r²SCAN+rVV10 gives CaHfSe₃ (calcium hafnium selenide) (space group No. 194) an energy above the hull (EAH) of 359 meV/atom, a cohesive energy (E_coh) of 4.90 eV/atom, a density of states at the Fermi energy of 0.05 per eV per atom, a Sommerfeld constant without mass enhancement of 0.55 mJ/(mol K²), a calculated density of 5.76 g/cm³ and a formation energy with SOC of -1.503 eV/atom.
r²SCAN+rVV10 predicts that CsCe2S4 (space group Pnma) has an energy above the hull (EAH) of 16 meV/atom, a cohesive energy (E_coh) of 5.21 eV/atom, a density of states at the Fermi energy of 1.60 per eV per atom, a Sommerfeld constant without mass enhancement of 26.32 mJ/(mol K²) and a calculated density of 4.45 g/cm³.
DFT (r2SCAN) predicts that W₄Cr₉ intermetallic (space group No. 166) has an energy above the hull (EAH) of 255 meV/atom, a cohesive energy (E_coh) of 4.61 eV/atom, a density of states at the Fermi energy of 0.66 per eV per atom, a Sommerfeld constant without mass enhancement of 20.2 mJ/(mol K²), a calculated density of 11.81 g/cm³ and a formation energy with SOC of 0.257 eV/atom.
r²SCAN+rVV10 gives La₆Co₂Ni intermetallic (space group No. 162) an energy above the hull (EAH) of 123 meV/atom, a cohesive energy (E_coh) of 4.45 eV/atom, a density of states at the Fermi energy of 0.90 per eV per atom, a Sommerfeld constant without mass enhancement of 19.08 mJ/(mol K²) and a calculated density of 6.07 g/cm³.